Calculated properties

Task: estimate the GGA-PBEsol result for monoclinic Y6CAs2S3 [#12].
Answer: volume of the unit cell 503.3 Å³, number of atoms in the cell 24 and volume per atom 20.97 Å³